Computed values

formula, symmetry, case, theory, remark, result
monoclinic SrTi(PO₄)₂, #12, -, DFT (r2SCAN), has imaginary modes, most imaginary phonon frequency -60 cm-1; highest phonon frequency 1199 cm-1; highest longitudinal phonon frequency at gamma 1199 cm-1
tetragonal Gd₂Pd₂In, #127, -, DFT (r2SCAN), -, calculated band gap 0.00 eV
alpha-KrF₂, -, -, r²SCAN+D3(BJ), -, lowest optical phonon at the zone centre (negative if imaginary) 133.8 cm⁻¹
tetradymite-type Bi2Te2Se, R-3m, -, r²SCAN+rVV10, -, mean on site force constant (Bi) 79 N/m; mean on site force constant (Te) 78 N/m; mean on site force constant (Se) 58 N/m
trigonal In₆Te₂Se₃S, #156, -, SevenNet-0+D3(BJ) (machine-learned potential), -, energy of formation -0.42 eV per atom
tetragonal In₄BiSb₂Se, #121, -, r²SCAN+SOC, -, volume 35.9 Å³ per atom
Ba3Mn2TaO9, C2/m, -, r²SCAN+U, -, Neel temperature 195 K; mean field temperature 1090 K; Curie Weiss temperature 809 K; magnon bandwidth 301 meV; fastest magnon speed 16 km/s
orthorhombic BaLaAgTe₂S, #63, -, HSE06 + SOC, -, undoped carriers of each sign (900 K) 8.3e+15 per cm³
hexagonal perovskite BaNiO₃, -, "(30-31) surface plane, no spin", DFT (r2SCAN), may be polar, surface energy 1.11 J/m²
triclinic C₆H₈N₁₀O₁₀, #2, at 1.5 GPa, HISS, -, mean electron mass 3.55 electron masses
monoclinic SrBi₂NiSe₅, #11, -, DFT (r2SCAN), -, density 6.22 g/cm³; energy above competing phases 62 meV/atom; cohesive energy 3.41 eV/atom; states at Fermi level 0.14 per eV per atom
Al4C1.875Si1.125, P1, random alloy, DFT (r2SCAN), "The cell didn't keep the structure that is given, since its atoms moved up to 1.7 Å from their sites and it was strained by 4%, so its values are those of a distorted form", mean lengths of the given structures bonds (Al–C) 2.06 Å; mean lengths of the given structures bonds (Al–Si) 2.45 Å
orthorhombic Sr₂NiIrIn₄, #38, -, DFT (r2SCAN), -, states at Fermi level with spin-orbit coupling 0.48 per eV per atom
monoclinic Ba₂AgTl₃, #8, -, DFT (r2SCAN), -, states at the Fermi level per eV per atom of its element (Ba 5d) 0.65; states at the Fermi level per eV per atom of its element (Ag 4d) 0.046; states at the Fermi level per eV per atom of its element (Tl 6s) 0.031; states at the Fermi level per eV per atom of its element (Tl 6p) 0.63
cubic CuCr₄Se₈, #216, -, DFT (r2SCAN), -, states at the Fermi level 0.42 per eV per atom
monoclinic TlNpBr₅, #15, -, r²SCAN+rVV10 shifted to the HSE06 gap, -, calculated onset above band gap 0.21 eV; onset of direct absorption at 10 per μm 4.09 eV; direct absorption at 589 nm 0.00 per μm; efficiency of an ideal solar cell 0.5 μm thick by direct absorption 7.2 %
L12 YPd₃, -, -, rVV10, -, net moment 0.00 μB per atom
rhombohedral Y₄AuCu₂Zn, #166, "Li-on-Au substitution, 1 in 4", DFT (r2SCAN), -, substitution energy 2.03 eV
Ca6HfSe5S3, Fmm2, -, MACE-MPA-0 (machine-learned potential), -, bulk modulus 46 GPa
La6PtSe3S2, C2/m, -, r²SCAN+rVV10, -, unscreened plasma energy of free electrons 2.38 eV; least unscreened plasma energy over polarisations 1.55 eV; lowest plasmon 11.60 eV; plasmonic quality −ε1/ε2 at 633 nm 0.36; sunlight absorbed by an opaque piece 53 %; daylight through a 10 nm film 75 %
perovskite TlCrO₃, -, "(010) surface plane, O termination above Cr, from the bulk band edges", r²SCAN+U, -, surface electron affinity 5.27 eV
Ca2ZnSb2, Ibam, -, r²SCAN+rVV10, -, rms displacement along one axis at 298 K (Ca) 0.118 Å; rms displacement along one axis at 298 K (Zn) 0.112 Å; rms displacement along one axis at 298 K (Sb) 0.104 Å
orthorhombic Mg₅Rh₆Si, #65, -, DFT (r2SCAN), -, "electrons per atom (filled shells, Rh 4d) 8.8; band centre from the Fermi level (filled shells, Rh 4d) -2.09 eV; electrons per atom (filled shells, Si 3p) 2.9; band centre from the Fermi level (filled shells, Si 3p) -4.10 eV"
hexagonal Zr₂RuAl₃, #194, -, DFT (r2SCAN), -, density 5.90 g/cm³; energy above competing phases 3 meV/atom; cohesive energy 5.43 eV/atom; states at Fermi level 0.58 per eV per atom